DFT results

r2SCAN meta-GGA predicts that YCo₄Al (F4̄3m, #216) has a C_abs/V of a small sphere in water (400–700 nm) of 16 μm²/μm³ and a C_abs/V of a small sphere in water (700–1350 nm) of 5.2 μm²/μm³.
r2SCAN meta-GGA gives ZrTi₂In (P4/mmm, #123) a C_abs/V of a small sphere in water (400–700 nm) of 14 μm²/μm³ and a C_abs/V of a small sphere in water (700–1350 nm) of 5.1 μm²/μm³.
r2SCAN meta-GGA predicts that Nb₄InB₂P (P6̄m2, #187) has a C_abs/V of a small sphere in water (400–700 nm) of 11 μm²/μm³ and a C_abs/V of a small sphere in water (700–1350 nm) of 4.6 μm²/μm³.
r2SCAN meta-GGA gives Pd₈Au₂Al (C2/m, #12) a C_abs/V of a small sphere in water (400–700 nm) of 18 μm²/μm³ and a C_abs/V of a small sphere in water (700–1350 nm) of 3.8 μm²/μm³.
r2SCAN meta-GGA predicts that Zr₃Pd₂Zn₄ (Cccm, #66) has a C_abs/V of a small sphere in water (400–700 nm) of 14 μm²/μm³ and a C_abs/V of a small sphere in water (700–1350 nm) of 3.6 μm²/μm³.
r2SCAN meta-GGA predicts that NiAs-type NiBi (P63/mmc) has a C_abs/V of a small sphere in water (400–700 nm) of 15 μm²/μm³ and a C_abs/V of a small sphere in water (700–1350 nm) of 4.1 μm²/μm³.
r2SCAN meta-GGA predicts that W₂RhPt₆ (C2/m, #12) has a C_abs/V of a small sphere in water (400–700 nm) of 9.3 μm²/μm³ and a C_abs/V of a small sphere in water (700–1350 nm) of 2.8 μm²/μm³.
r2SCAN meta-GGA gives In₇GaSn₄ (C2/m, #12) a C_abs/V of a small sphere in water (400–700 nm) of 6.6 μm²/μm³ and a C_abs/V of a small sphere in water (700–1350 nm) of 1.5 μm²/μm³.
r2SCAN meta-GGA predicts that Y₄PtZn₃ (P4/mmm, #123) has a C_abs/V of a small sphere in water (400–700 nm) of 19 μm²/μm³ and a C_abs/V of a small sphere in water (700–1350 nm) of 7.0 μm²/μm³.
r2SCAN meta-GGA gives CuPdSe (C2/m) a C_abs/V of a small sphere in water (400–700 nm) of 18 μm²/μm³ and a C_abs/V of a small sphere in water (700–1350 nm) of 8.5 μm²/μm³.
r2SCAN meta-GGA predicts that La2MgCu2 (P4/mbm) has a C_abs/V of a small sphere in water (400–700 nm) of 25 μm²/μm³ and a C_abs/V of a small sphere in water (700–1350 nm) of 5.1 μm²/μm³.
r2SCAN meta-GGA predicts that Pt₈Ga₂Sn (C2/m, #12) has a C_abs/V of a small sphere in water (400–700 nm) of 17 μm²/μm³ and a C_abs/V of a small sphere in water (700–1350 nm) of 4.5 μm²/μm³.
r2SCAN meta-GGA predicts that Zr₂IrPd (Amm2, #38) has a C_abs/V of a small sphere in water (400–700 nm) of 13 μm²/μm³ and a C_abs/V of a small sphere in water (700–1350 nm) of 5.3 μm²/μm³.
r2SCAN meta-GGA predicts that PdBiSb (P2₁3, #198) has a C_abs/V of a small sphere in water (400–700 nm) of 11 μm²/μm³ and a C_abs/V of a small sphere in water (700–1350 nm) of 3.1 μm²/μm³.
r2SCAN meta-GGA gives LaZn3Ga2 (C2/m) a C_abs/V of a small sphere in water (400–700 nm) of 11 μm²/μm³ and a C_abs/V of a small sphere in water (700–1350 nm) of 3.8 μm²/μm³.
r2SCAN meta-GGA predicts that Ca₃Pd₃Ge (Cmcm, #63) has a C_abs/V of a small sphere in water (400–700 nm) of 30 μm²/μm³ and a C_abs/V of a small sphere in water (700–1350 nm) of 5.9 μm²/μm³.
r²SCAN+rVV10 gives In₂SnSbTe₄ (P2/m, #10) a C_abs/V of a small sphere in water (400–700 nm) of 10 μm²/μm³ and a C_abs/V of a small sphere in water (700–1350 nm) of 3.0 μm²/μm³.
r2SCAN meta-GGA gives La3Rh2PtSn3 (P-62m) a C_abs/V of a small sphere in water (400–700 nm) of 12 μm²/μm³ and a C_abs/V of a small sphere in water (700–1350 nm) of 3.5 μm²/μm³.
r2SCAN meta-GGA gives Zr₂Ru₃In (P4/mmm, #123) a C_abs/V of a small sphere in water (400–700 nm) of 8.7 μm²/μm³ and a C_abs/V of a small sphere in water (700–1350 nm) of 5.4 μm²/μm³.
r2SCAN meta-GGA gives Pd₆Ag₅Sb (Immm, #71) a C_abs/V of a small sphere in water (400–700 nm) of 23 μm²/μm³ and a C_abs/V of a small sphere in water (700–1350 nm) of 5.1 μm²/μm³.
r2SCAN meta-GGA predicts that BaRhGa₃ (Imma, #74) has a C_abs/V of a small sphere in water (400–700 nm) of 13 μm²/μm³ and a C_abs/V of a small sphere in water (700–1350 nm) of 4.1 μm²/μm³.
r2SCAN meta-GGA gives La2Pd4AuAl3 (P-4m2) a C_abs/V of a small sphere in water (400–700 nm) of 26 μm²/μm³ and a C_abs/V of a small sphere in water (700–1350 nm) of 5.0 μm²/μm³.
r2SCAN meta-GGA predicts that MgCu₅In₂ (P4/mmm, #123) has a C_abs/V of a small sphere in water (400–700 nm) of 17 μm²/μm³ and a C_abs/V of a small sphere in water (700–1350 nm) of 4.6 μm²/μm³.
r2SCAN meta-GGA gives Sr₃IrZn (Pmmn, #59) a C_abs/V of a small sphere in water (400–700 nm) of 24 μm²/μm³ and a C_abs/V of a small sphere in water (700–1350 nm) of 10 μm²/μm³.
r2SCAN meta-GGA gives Y₃Mg₃PtCuZn (P6̄, #174) a C_abs/V of a small sphere in water (400–700 nm) of 24 μm²/μm³ and a C_abs/V of a small sphere in water (700–1350 nm) of 5.3 μm²/μm³.
r2SCAN meta-GGA gives ScNiIrAl (F4̄3m, #216) a C_abs/V of a small sphere in water (400–700 nm) of 19 μm²/μm³ and a C_abs/V of a small sphere in water (700–1350 nm) of 7.4 μm²/μm³.
r2SCAN meta-GGA predicts that La2Zn4GeSi3 (P-4m2) has a C_abs/V of a small sphere in water (400–700 nm) of 12 μm²/μm³ and a C_abs/V of a small sphere in water (700–1350 nm) of 4.2 μm²/μm³.
r2SCAN meta-GGA predicts that Ca₂RhIr₃Sn₄ (P4̄m2, #115) has a C_abs/V of a small sphere in water (400–700 nm) of 24 μm²/μm³ and a C_abs/V of a small sphere in water (700–1350 nm) of 5.1 μm²/μm³.
r2SCAN meta-GGA gives LaAu₄Al₈Ge (I4/mmm, #139) a C_abs/V of a small sphere in water (400–700 nm) of 14 μm²/μm³ and a C_abs/V of a small sphere in water (700–1350 nm) of 8.8 μm²/μm³.
r2SCAN meta-GGA predicts that Mg₄Au₂In (R3̄m, #166) has a C_abs/V of a small sphere in water (400–700 nm) of 11 μm²/μm³ and a C_abs/V of a small sphere in water (700–1350 nm) of 3.3 μm²/μm³.
r2SCAN meta-GGA gives Sc₂Mg₂IrIn₆ (P4/mmm, #123) a C_abs/V of a small sphere in water (400–700 nm) of 16 μm²/μm³ and a C_abs/V of a small sphere in water (700–1350 nm) of 4.8 μm²/μm³.
r2SCAN meta-GGA predicts that Ca₂Pd₂Si (C2/c, #15) has a C_abs/V of a small sphere in water (400–700 nm) of 27 μm²/μm³ and a C_abs/V of a small sphere in water (700–1350 nm) of 4.7 μm²/μm³.